r²SCAN+U gives gamma-iron(II) orthosilicate a unit cell volume of 562.2 Å³ and a number of atoms in the cell of 56. r2SCAN meta-GGA gives rubidium metaarsenite (No. 57) a unit cell volume (Z = 4) of 318.7 Å³ and a volume per atom of 19.92 Å³.